According to r2SCAN with HSE06 band edges, Al on N's site in Ca3Al2N4 [C2/c] (site 8f at 0.12 0.32 0.02) has a zero-phonon line for electron capture in charge state +1 of 1.97 eV and a classical ΔEb for nonradiative electron capture at charge +1 of 0.00 eV.

According to PBEsol+DMFT at 600 K with a fixed double counting, C36 TiCo2 [P63/mmc] has a magnetic-ion contribution to the states at the poorer edge of the DMFT gap (0 if there is no gap or a wide band sets it) of 0.00 %.

According to HSE06, Cd₃In₂GaP₃Se₃ [Cm] (P = 2 GPa) has a lattice parameter a of 7.131 Å, a lattice parameter b of 12.36 Å, a c of 7.298 Å, a density of 5.278 g cm⁻³, an average nearest-neighbor distance of 2.483 Å and a smallest first-neighbour distance of cadmium of 2.514 Å.

At the r2SCAN level, hexagonal MnPtGa [P63/mmc] shows a lattice vibrational free energy at 50 K of 26 meV atom⁻¹, a lattice vibrational free energy at 100 K of 21 meV atom⁻¹, a lattice vibrational free energy at 200 K of -2 meV atom⁻¹, a lattice vibrational free energy at 298 K of -36 meV atom⁻¹, a lattice vibrational free energy at 600 K of -183 meV atom⁻¹ and a lattice vibrational free energy at 1000 K of -438 meV atom⁻¹.

At the r2SCAN level, ScAlGe [Pnma] shows a 450 nm reflectance of 51 %, a 550 nm reflectance of 51 %, a 633 nm reflectance of 53 % and a 650 nm reflectance of 53 %.

At the r2SCAN+rVV10 level, Ba₂InGaSe₅ [Cmc2₁] (T = 300 K) shows a size of cubic forces relative to harmonic forces in per cent for classical thermal motion of 21, a percent of heat-carrying phonon scattering due to four-phonon processes of 15 and a percentage of κ_lat carried by phonon coherences of 22.

According to r2SCAN's bands fitted to HSE06's (with spin-orbit coupling), InSbSi2Te6 [R3] (temperature: 600, bands: hse06, carriers: holes, doping: 19) has a band gap used in the calculation (HSE06 with spin-orbit coupling) of 0.90 eV.

According to r2SCAN, NbPd3 on SiGe(110) has a specific interface energy γi of 0.11 J m-2.

At the r2SCAN level, Sc₃PtAl₃Si₂ [P-62m] shows a worst-axis resistivity scaling figure of merit ρ0 × λ of 25.1 ×10⁻¹⁶ Ω m².

According to HSE06, chalcopyrite LiAlTe₂ has a computed direct gap Eg^dir of 3.12 eV, a computed band gap with SOC of 2.88 eV, a density of 4.00 g cm⁻³ and an energy relative to competing phases of -56 meV atom⁻¹.

At the HSE06 level, NaSr3Y(PO4)3F [P-3] shows a computed direct gap Eg^dir of 7.32 eV and a computed band gap with SOC of 7.28 eV.

At the r2SCAN+U level, CuMnIrO6 [P-1] shows an E_above_hull of 65 meV atom⁻¹, a density of 7.21 g cm⁻³ and a spin-orbit-corrected formation energy per atom of -1.097 eV atom⁻¹.

At the r2SCAN level, K₂UPuO₆ [Fm-3m] shows an E_above_hull of 41 meV atom⁻¹, an energy of cohesion of 5.78 eV atom⁻¹, a density of 6.84 g cm⁻³ and a spin-orbit-corrected formation energy per atom of -3.072 eV atom⁻¹.

According to r2SCAN, Rh₆B₂P [C2/m] has a shear modulus μ of 70.7 GPa, a Young's modulus of 193 GPa, a Poisson's coefficient ν of 0.36, a density of 9.72 g cm⁻³, a bulk modulus of 231 GPa and a universal anisotropy factor AU of 3.1.

According to r2SCAN, NbW₂Mo₃ [Imma] has a NN W–Mo separation of 2.71 Å and a NN Nb–Mo separation of 2.74 Å.

According to r2SCAN+U, RbPbMoF6 [Imma] has an EFG tensor eigenvalue Vzz for Mo of 10.6 ×10²¹ V/m², an EFG asymmetry parameter η at the Mo site of 0.08, a magnitude of CQ(Mo) of 5.65 MHz and a frequency of the uppermost Mo NQR line of 1.69 MHz.